Calculated properties

r2SCAN+rVV10 run on Li3LaTe3 (R-3, no. 148) finished: lattice vibrational entropy at 50 K = 40.6 J/(mol K), lattice vibrational entropy at 100 K = 99.4 J/(mol K), lattice vibrational entropy at 200 K = 190.4 J/(mol K), lattice vibrational entropy at 298 K = 252.7 J/(mol K), lattice vibrational entropy at 600 K = 369.6 J/(mol K), lattice vibrational entropy at 1000 K = 457.8 J/(mol K)
DFT (r2SCAN) run on Ti3Pt4Si4 (Immm, no. 71) finished: distance to the convex hull = 99 meV atom⁻¹, cohesive energy of the solid = 5.94 eV per atom, Fermi-level density of states = 0.49 per eV per atom, bare Sommerfeld coefficient = 12.6 mJ/(mol K²), D_calc = 10.3 g cm⁻³, formation energy with SOC = -0.889 eV per atom
a learned potential, harmonic, on a structure that the potential relaxed and DFT didn't run on La4Ti2SnO12 (R-3) finished: upper-to-lower edge frequency ratio of the lowest phonon band gap (machine-learning potential, 1 if no gap) = 1, zero-point energy from a machine-learned potential = 62.1 meV atom⁻¹, vibrational entropy at 298 K from a machine-learning potential = 403 J/(mol K)
r2SCAN+rVV10 run on a-In2O3-SiO2 (27.6 mol% SiO2, balance In2O3) (remark: a learned potential made the glass) finished: vibrational entropy (300 K) = 2.54 k_B per atom, zero-point energy (ZPE) = 67.8 meV atom⁻¹
DFT (r2SCAN) run on In3Ga8Sn3 (Immm) finished: distance to the convex hull = 117 meV atom⁻¹, cohesive energy of the solid = 2.72 eV per atom, Fermi-level density of states = 0.41 per eV per atom, bare Sommerfeld coefficient = 13.4 mJ/(mol K²), D_calc = 6.64 g cm⁻³, formation energy with SOC = 0.119 eV per atom
DFT (r2SCAN) run on Mg8IrBi2 (C2/m, no. 12) finished: distance to the convex hull = 89 meV atom⁻¹, cohesive energy of the solid = 2.51 eV per atom, Fermi-level density of states = 0.28 per eV per atom, bare Sommerfeld coefficient = 7.2 mJ/(mol K²), D_calc = 5.32 g cm⁻³, formation energy with SOC = -0.178 eV per atom
PBEsol+DMFT run on Ti2Mo2C3 (C2/m, no. 12), on the lattice of Ti2Cr2C3 finished: γ = 7.119 mJ/(mol K²)
r2SCAN+rVV10 run on ordered MgTe0.8S0.2 (I-4m2, no. 119) finished: heat capacity at constant volume (50 K) = 16.6 J/(mol K), heat capacity at constant volume (100 K) = 30.0 J/(mol K), heat capacity at constant volume (200 K) = 42.6 J/(mol K), heat capacity at constant volume (298 K) = 46.2 J/(mol K), heat capacity at constant volume (600 K) = 49.0 J/(mol K), heat capacity at constant volume (1000 K) = 49.6 J/(mol K)
PET-OMAD-S (machine-learned potential) run on HfMoB4 (P6/mmm, no. 191) finished: lowest ω_opt(Γ) (< 0 if imaginary) = 140.1 cm-1, direction-averaged CLTE at 300 K = 7.651 ×10⁻⁶ K⁻¹, linear thermal expansion coefficient perpendicular to the c axis at 300 K = -1.037 ×10⁻⁶ K⁻¹, linear thermal expansion coefficient parallel to the c axis at 300 K = 25.03 ×10⁻⁶ K⁻¹, Grüneisen coefficient at a temperature of 300 K = 1.918, isobaric heat capacity at 300 K = 102.48 J/(mol K)
DFT (r2SCAN) run on La2MgAg (P4/mmm, no. 123) finished: distance to the convex hull = 19 meV atom⁻¹, cohesive energy of the solid = 3.30 eV per atom, Fermi-level density of states = 0.88 per eV per atom, bare Sommerfeld coefficient = 8.32 mJ/(mol K²), D_calc = 5.77 g cm⁻³
DFT (r2SCAN) run on CuPd2O4 (Fd-3m, no. 227) finished: distance to the convex hull = 121 meV atom⁻¹, cohesive energy of the solid = 3.84 eV per atom, Fermi-level density of states = 0.42 per eV per atom, bare Sommerfeld coefficient = 6.93 mJ/(mol K²), D_calc = 7.09 g cm⁻³
DFT (r2SCAN) run on Ca2Zn3Al (Fmmm) finished: distance to the convex hull = 42 meV atom⁻¹, cohesive energy of the solid = 2.32 eV per atom, Fermi-level density of states = 0.57 per eV per atom, bare Sommerfeld coefficient = 8.04 mJ/(mol K²), D_calc = 3.86 g cm⁻³